Computed values

DFT (PBEsol) run on Ca8PbCu7F32 in Cmmm finished: volume = 12.9 Å³ per atom
r2SCAN+rVV10 run on SrCuTaS4 in P2_1/m finished: electron mass (at 2° from [10−1]) = 1.3 m_e, electron mass (at 20° from [101]) = 2.3 m_e, electron mass (along b) = 3.4 m_e
DFT (r2SCAN) run on Y6C2AsSe3 in C2/m finished: nearest neighbours (Y–C) = 2.52 Å, nearest neighbours (Y–As) = 2.78 Å, nearest neighbours (Y–Se) = 2.83 Å
DFT (r2SCAN) run on amorphous Ta79Cu15Ti6 (remark: a learned potential made the glass; some cells are partly ordered) finished: harmonic heat capacity (100 K) = 0.118 J/(g K), harmonic heat capacity (150 K) = 0.138 J/(g K), harmonic heat capacity (200 K) = 0.147 J/(g K), harmonic heat capacity (250 K) = 0.152 J/(g K), harmonic heat capacity (300 K) = 0.154 J/(g K), harmonic heat capacity (400 K) = 0.157 J/(g K)